At the PET-MAD-S 1.6 (machine-learned potential) level, orthorhombic ordered In0.5Al0.5P0.5As0.5 in Pmm2, No. 25 (+1.5% uniaxial strain parallel to [001]) shows a softest optical mode frequency at q = 0 (negative if unstable) of 50.60 1/cm.